At the r²SCAN level, FeCrO3 (R-3) shows a Curie temperature of 509 K, a mean field temperature of 641 K, a Curie Weiss temperature of -511 K, a magnon bandwidth of 118 meV, a spin wave stiffness of 636 meV Å² and an exchange stiffness of 10 pJ/m.

According to r²SCAN+rVV10, AgMg2InSe4 (Pmn2_1) has a computed band gap of 1.7 eV.

At the r²SCAN level, MgNi6Al8 (R-3) shows a quadrupole coupling size (Ni) of 4.72 MHz and a highest NQR line (Ni) of 2.69 MHz.

At the r²SCAN level, La2Sc3Rh2 (C2/m) shows an energy of formation of -0.6 eV/atom.

According to r²SCAN, TaVS (P2_1/c) has a states at the Fermi level of 0.51 per eV per atom.

At the r²SCAN level, V3Mn4Ga (P4/mmm) shows a largest atomic moment of 2.96 μB, a magnetisation of 0.45 T and a size of the spin polarisation at Fermi level of 56 %.

According to r²SCAN, Ti8PtSn2 (C2/m) has a mean Bader charge (Ti) of 0.66 e, a mean Bader charge (Pt) of -2.29 e and a mean Bader charge (Sn) of -1.48 e.

According to HSE, La3Y2LuSb3Bi3 (Cm) has a volume of 33 Å³/atom.

According to mBEEF, the (110) surface plane of cesium hexabromotungstate(IV) (Fm-3m) (11.2 Å film) has a work function of 4.6 eV.

At the r²SCAN level, Rh2CrSi (Cmcm) shows a plasma frequency of 2.48 eV, a rms Fermi velocity of 2.65 ×10⁵ m/s, a resistivity times mean free path of 22.9 ×10⁻¹⁶ Ω m², a lowest plasma frequency of 2.00 eV, a highest plasma frequency of 2.79 eV and a resistivity times mean free path along best axis of 18.4 ×10⁻¹⁶ Ω m².

According to r²SCAN+rVV10, AgSi3As5 (P2_1/m) has an energy of formation of 0.0 eV/atom.

According to HSE, YRhC2 (Amm2) has a lowest optical phonon at the zone centre (negative if imaginary) of 151.8 cm⁻¹.

At the r²SCAN level, CsAtO3 (R3m) shows a r2SCAN gap without the coupling of 2.64 eV.

According to r²SCAN + spin-orbit coupling, Zn2MnTa2O8 (C2/c) has a magnetic anisotropy constant of 0.020 MJ/m³ and a magnetic anisotropy energy of 0.018 meV per magnetic atom.

At the r²SCAN level, CaCuTeF (P4/nmm) shows an isochoric specific heat at 298 K of 0.377 J/(g K).

At the r²SCAN level, Na2TiTe3O12 (C2/m) shows an energy above hull of 0.0 meV/atom, a cohesive energy of 4.27 eV/atom, a density of 4.29 g/cm³ and a formation energy with spin-orbit coupling of -1.603 eV/atom.